Computed values

When Hf2TiPt (P4/mmm) is calculated with DFT-r2SCAN, the mean Bader atomic volume of hafnium is 17.8 Å^3, the mean Bader atomic volume of titanium is 14.7 Å^3 and the mean Bader atomic volume of platinum is 25.3 Å^3.